Computed values

Task: estimate the DFT-PBEsol result for orthorhombic BaSnF₄ [Amm2].
Answer: lowest optical-branch frequency at the BZ center (negative for an imaginary mode) 92.07 cm-1, average high-frequency dielectric constant 2.845 and mean long-wavelength refractive index 1.687

Q: What does DFT-r2SCAN give for cubic LiNb₆Sb₄Te₁₀ [I4̄3m]?
A: The density ρ is 7.87 g cm⁻³, the energy above the lowest-energy combination of other phases is 93 meV/atom, the crystal binding energy relative to isolated atoms is 3.91 eV per atom and the Fermi-level density of states is 0.31 per eV per atom.

Task: estimate the r2SCAN+U result for GdCr3(BO3)4 [R32].
Answer: u_rms,∥c(Gd, 298 K) 0.075 angstrom, u_rms of Gd perpendicular to c at 298 K 0.076 angstrom, u_rms,∥c(Cr, 298 K) 0.063 angstrom, u_rms of Cr perpendicular to c at 298 K 0.055 angstrom, u_rms,∥c(B, 298 K) 0.076 angstrom and u_rms of B perpendicular to c at 298 K 0.063 angstrom

Task: estimate the r2SCAN+U result for rhombohedral Pu₇GeCl₁₂ [R3̄].
Answer: net magnetic moment μ 2.00 μB per atom

Q: What does DFT-r2SCAN give for tetragonal MnGa [I4/mmm]?
A: The bulk modulus B_0 is 77 GPa.

Q: What does r2SCAN shifted to the HSE06 gap give for AgCuIn2S4 [I-4]?
A: The computed E_onset − E_g is 0.05 eV, the photon energy hν at the 10 per micron onset of direct absorption is 2.53 eV, the optical absorption coefficient for vertical transitions at a wavelength of 589 nm is 7.5 per μm and the ideal solar cell efficiency η (thickness L = 0.5 μm, direct absorption) is 31.6 %.

Task: estimate the DFT-HSE06 result for Te in place of Ge or Si at the interface of Ge on Si0.25Ge0.75(001) (1.59×10¹⁴ per cm²) (remark: the alloy is an ordered stand-in).
Answer: energy of segregation to the interface from within Si₀.₂₅Ge₀.₇₅ -0.03 eV, E(impurity at interface) − E(impurity in bulk Ge) -0.04 eV and partitioning energy (bulk Ge minus bulk Si₀.₂₅Ge₀.₇₅) 0.02 eV

Task: estimate the r2SCAN with HSE06 band edges result for a vacancy on the lanthanum sublattice (V_La) in cubic La₂Zr₂O₇ [Fd3̄m] (growth conditions most conducive to defect formation).
Answer: formation energy (E_F = E_g/2) 0.40 eV

Task: estimate the rVV10 result for monoclinic La₃YTeSe₃At₄ [Cm] (remark: doubtful).
Answer: m_e* 2.27 mₑ

Q: What does PET-OMat-S (machine-learned potential) give for tetragonal RuRh₂Pt [I4̄m2] (ε_[001] = +1%, uniaxial)?
A: The lowest optical-branch frequency at the BZ center (negative for an imaginary mode) is 143.4 cm-1.

Q: What does DFT-r2SCAN give for cubic Sr₂ScRhO₆ [Fm3̄m]?
A: The average Bader volume of Sr is 16.3 Å^3, the average Bader volume of Sc is 7.8 Å^3, the average Bader volume of Rh is 9.6 Å^3 and the average Bader volume of O is 12.7 Å^3.

Task: estimate the DFT-PBEsol result for Y2AuCu3 [P4mm].
Answer: lowest optical-branch frequency at the BZ center (negative for an imaginary mode) 49.24 cm-1, ab-plane electron-phonon resistivity at 300 K 17.15 μΩ-cm, 300 K lattice-scattering resistivity along c 28.51 μΩ-cm, electron-phonon coupling parameter 0.295 and conduction-electron mean free path at 300 K 8.466 nm

Q: What does r2SCAN+U give for the (001) surface of CuScTi10O22 [C2/m] (remark: with the H2O split)?
A: The E_ads (H₂O, metal/metalloid ion site) is -1.19 eV.

Q: What does DFT-r2SCAN give for cubic Rb₂LiAlH₆ [Fm3̄m]?
A: The absorption edge at α = 10 μm⁻¹ is 5.389 eV, the reflectance (589 nm) is 9.598 %, the refractive index at 589 nm is 1.898, the imaginary refractive index (589 nm) is 0.000, the refractive index at 193 nm is 2.354 and the imaginary refractive index (193 nm) is 1.672.

Q: What does r2SCAN+U+rVV10 give for monoclinic MnNp₂Cl₈ [C2/m]?
A: The b-axis hole effective mass is 2.8 mₑ.

Q: What does PET-OMat-S (machine-learned potential) give for tetragonal TiNi₂Si₃ [I4/mmm] (remark: without LO-TO splitting)?
A: The top zone-centre optical mode is 481 cm-1.

Q: What does DFT-r2SCAN give for tetragonal Mg₄Rh₅In [P4/mmm]?
A: The interband imaginary permittivity ε″ at 0.5 eV is 45, the interband imaginary permittivity ε″ at 0.75 eV is 24, the interband imaginary permittivity ε″ at 1 eV is 14, the interband imaginary permittivity ε″ at 1.25 eV is 12, the interband imaginary permittivity ε″ at 1.5 eV is 13 and the interband imaginary permittivity ε″ at 2 eV is 13.

Q: What does r2SCAN+rVV10 give for Fm-3m Cu(111) on P63mc CdBr2(0001) [4H polytype] (remark: this method failed a lab check: work of separation)?
A: The separation work is 0.386 J m-2.

Q: What does r2SCAN+rVV10 give for tetragonal PtAsBr [P4₂/mmc]?
A: The Pt 5d PDOS at E_F (states/eV/Pt atom) is 0.21, the As 4s PDOS at E_F (states/eV/As atom) is 0.058, the As 4p PDOS at E_F (states/eV/As atom) is 0.14 and the Br 4p PDOS at E_F (states/eV/Br atom) is 0.083.

Q: What does DFT-r2SCAN give for orthorhombic Pd₃Te₂ [Cmcm]?
A: The Δa/a (%) per 1% ΔV/V is 0.38, the axial strain ε_b (%) at a volume strain of 1% is 0.47 and the Δc/c_0 in percent at a ΔV/V_0 of 1% is 0.15.

Q: What does DFT-r2SCAN give for tetragonal MgLi₂SiTe₄ [I4̄2m] (ε_[100] = -2%, uniaxial)?
A: The lowest optical-branch frequency at the BZ center (negative for an imaginary mode) is 50.23 cm-1, the average high-frequency dielectric constant is 5.614 and the mean long-wavelength refractive index is 2.369.

Q: What does r2SCAN + SOC give for orthorhombic Ca₃Ga₂As₄ [Pnnm] (remark: The undoped crystal's own electrons and holes change the coefficient by 10 μV/K or more up to 10¹⁸ per cm³ at 600 K and up to 10¹⁹ at 900 K, and the second set's often at heavier doping and lower temperature too. Those values, of which some even have their sign reversed, hang on the gap, and on giving electrons and holes the same relaxation time. r2SCAN usually makes a gap too narrow. HSE06 gives these bands a gap of 0.77 eV)?
A: The intrinsic S at 300 K is -343 uV/K, the intrinsic S at 600 K is -201 uV/K and the intrinsic S at 900 K is -160 uV/K.

Task: estimate the r2SCAN+rVV10 result for rhombohedral AgScSe₂ [R3m].
Answer: net magnetic moment μ 0.00 μB per atom

Q: What does MS-B86bl give for tetragonal PtGaSi [P4/nmm]?
A: The mean density of states in a window of roughly ±0.4 eV centred on E_F is 0.320 states/eV per atom.

Q: What does DFT-r2SCAN give for trigonal Li₃LuSb₂ [P3̄m1]?
A: The computed energy gap is 0.05 eV.

Q: What does r2SCAN+D3(BJ) give for CdSiP2 [I-42d] (+1% uniaxial strain along [100])?
A: The cell volume per atom is 21.0 Å^3/atom.

Q: What does DFT-r2SCAN give for orthorhombic BiRu₂O₇ [I2₁2₁2₁]?
A: The Bi 6s PDOS at E_F (states/eV/Bi atom) is 0.068, the Bi 6p PDOS at E_F (states/eV/Bi atom) is 0.033, the Ru 4d PDOS at E_F (states/eV/Ru atom) is 0.30 and the O 2p PDOS at E_F (states/eV/O atom) is 0.13.

Task: estimate the DFT-r2SCAN result for tetragonal NbVPd₂ [P4/mmm].
Answer: volume-normalised absorption cross-section of a small spherical particle in water over 400–700 nm 14 μm²/μm³ and volume-normalised absorption cross-section of a small spherical particle in water over 700–1350 nm 3.8 μm²/μm³

Q: What does r2SCAN+U give for CaCr2O4 [Pnma] (at 300 K)?
A: The median phonon group velocity (heat-carrying modes, minimum-κ direction) is 3.2 km/s and the median relaxation time τ of the heat carriers in the most thermally resistive direction is 11 ps.

Task: estimate the DFT-r2SCAN result for rhombohedral Cs₂Pt(IO₃)₆ [R3̄].
Answer: ratio of bulk to shear moduli (K/G) 1.44, longitudinal speed of sound 3.07 km/s, transverse speed of sound 1.84 km/s, average sound speed v_avg 2.04 km/s, Debye temperature T_D 235 K and lower limit of lattice thermal conductivity 0.57 W/mK

Q: What does DFT-HSE06 give for a vacancy on the oxygen sublattice (V_O) in triclinic Pb₆B₁₀O₂₁ [P1̄] (Wyckoff site 2i, x = 0.35, y = 0.42, z = 0.2) (remark: further charges may be stable)?
A: The (2+/0) charge transition level above the VBM is 3.09 eV and the (2+/0) charge transition level below the CBM is 1.27 eV.

Q: What does DFT-r2SCAN give for cubic FeIrAl₂ [Fm3̄m]?
A: The volume scaling exponent of the magnetic moment is 5.12 and the B is 186 GPa.